[HSE06 hybrid DFT] ordered BaPdTe0.75Se0.25 [#44], biaxially strained by +3% in the (010) plane: calculated band gap = 0.55 eV
[HSE06 hybrid DFT] Ba8As4OF2 [#139]: calculated band gap = 1.21 eV